First-principles data

r2SCAN predicts that triclinic Pb3Si2B6O16 (space group P-1) has a heat of formation of -2.44 eV atom⁻¹.